Computed values

We ran r2SCAN+rVV10 on a (101)-oriented surface of Bi3AsTe3 (space group P2_1/m, #11) (Bi-terminated, with AsTe3 beneath, from the bulk band edges) and found that its valence band maximum below the vacuum level is 4.73 eV.
When a (010)-oriented surface of orthorhombic LiGaS2 is calculated with r2SCAN, the valence band maximum below the vacuum level is 6.61 eV.
We ran r2SCAN on a (001)-oriented surface of CaCr(PO4)2 (space group C2/m, #12) (terminated by half a layer of Ca, with O beneath, from the bulk band edges) and found that its valence band maximum below the vacuum level is 5.01 eV.
When a (100)-oriented surface of Rb2NiBr5 (space group I4mm, #107) (14.9 Å film) is calculated with HISS, the valence band maximum below the vacuum level is 7.36 eV.
We ran HSE06 on a (001)-oriented surface of ordered Mg0.5Hg0.5O (space group C2/c, #15) (O-terminated, with MgHg beneath, from the bulk band edges) and found that its valence band maximum below the vacuum level is 6.42 eV.
When a sheet of In2PbF4 (space group I4/mmm) (3 layers) is calculated with rVV10, the valence band maximum below the vacuum level is 5.00 eV.
We ran HSE06+D3 on a 2D sheet of NiPSe3 (space group R-3, #148) (2 layers) (remark: not the ground state) and found that its valence band maximum below the vacuum level is 5.79 eV.
We ran HSE06 on a (10-11)-oriented surface of BeO (space group P6_3/m, #176) (BeO-terminated, with BeO and BeO beneath, from the bulk band edges) and found that its valence band maximum below the vacuum level is 8.50 eV.
We ran PBEsol on the (010) surface of BaScCuSe3 (space group P21/m) (6.0 Å film) and found that its valence band maximum below the vacuum level is 4.35 eV.
We ran HSE06 on a (001)-oriented surface of ordered Mg0.2Cd0.8Te (space group I-4m2, #119) (terminated by half a layer of Cd, with Te and Mg beneath, from the bulk band edges) and found that its valence band maximum below the vacuum level is 5.73 eV.
We ran HISS on a (100)-oriented surface of B5As3Sb2 (space group C2, #5) (7.8 Å film) and found that its valence band maximum below the vacuum level is 5.76 eV.
When the (101) surface of Cs4TlSbCl12 (space group I41/amd) (ending in half a plane of Cs2Cl2 over TlCl4, from the bulk band edges) is calculated with r2SCAN+rVV10, the valence band maximum below the vacuum level is 6.70 eV.
We ran PBEsol on a (11-20)-oriented slab of FrZnBi (about 9 Å thick, with As for the outermost Bi) and found that its valence band maximum below the vacuum level is 3.30 eV.
We ran HSE06 on a (100)-oriented surface of Cd3SeS2 (space group Fdd2, #43) (Cd3SeS2-terminated, with Cd3SeS2 beneath, from the bulk band edges) and found that its valence band maximum below the vacuum level is 6.52 eV.
When the (010) surface of KHTe (space group Pbca) is calculated with r2SCAN+rVV10, the valence band maximum below the vacuum level is 4.66 eV.
When a (100)-oriented surface of Hf3Ni4Sb4 (space group I-42m, #121) (terminated by 2 Ni, with Hf3Sb4 beneath, from the bulk band edges) is calculated with HSE06, the valence band maximum below the vacuum level is 4.31 eV.
We ran r2SCAN on a (100)-oriented surface of Hg2ZnO3 (space group Cmc2_1, #36) (15.8 Å film) and found that its valence band maximum below the vacuum level is 5.24 eV.
When a (110)-oriented surface of CuNbO3 (space group C2/m, #12) (O-terminated, with O and NbO beneath, from the bulk band edges) is calculated with r2SCAN, the valence band maximum below the vacuum level is 6.29 eV.
We ran r2SCAN on the (001) surface of Sr3Al2O6 (space group I4/mmm) and found that its valence band maximum below the vacuum level is 3.66 eV.
When a (10-11)-oriented surface of Na2Se2 (space group P6_3/mmc, #194) (terminated by half a layer of Na, with Na and Se beneath, from the bulk band edges) is calculated with r2SCAN+rVV10, the valence band maximum below the vacuum level is 3.42 eV.
We ran r2SCAN on a (10-1)-oriented surface of CsC2N5 (space group C2/c, #15) and found that its valence band maximum below the vacuum level is 7.12 eV.
We ran HSE06 on a (010)-oriented surface of CaMoO3 (space group P2_1/c, #14) (terminated by 2 O, with O beneath, from the bulk band edges) and found that its valence band maximum below the vacuum level is 4.04 eV.
When a (10-12)-oriented surface of MnSnVF6 (space group P-31c, #163) (terminated by 2 F, with 2 F and MnV beneath, from the bulk band edges) is calculated with r2SCAN+U, the valence band maximum below the vacuum level is 4.37 eV.
We ran r2SCAN on a (100)-oriented surface of LaTaO4 (space group P2_1, #4) and found that its valence band maximum below the vacuum level is 6.50 eV.